Calculated properties

Formula & Symmetry & Case & Method & Remark & Result \\
\hline
CuKBr3 & P2_1/c, No. 14 & - & r²SCAN+rVV10 & - & convex hull distance ΔE_hull 0.0 meV per atom; cohesive energy 2.95 eV atom⁻¹; D_calc 4.18 g/cm^3 \\
BiBa2SbO6 & C2/m, No. 12 & substitutional Pb on the Bi site (Pb_Bi) & r²SCAN with HSE06 band edges & - & emission linewidth at room temperature for electron capture by the 0 charge state 0.52 eV \\
K3GdB6H24 & P2_1/c, No. 14 & - & r2SCAN meta-GGA & - & net magnetic moment μ 0.2 Bohr magnetons per atom \\
BiInS3 & Pnma & Bi on In's site & DD-RSH-CAM & further charges may be stable & double donor level (+2/+1) above Ev 0.39 eV; double donor level (+2/+1) below Ec 1.90 eV; donor level (+1/0) above Ev 0.66 eV; donor level (+1/0) below Ec 1.63 eV \\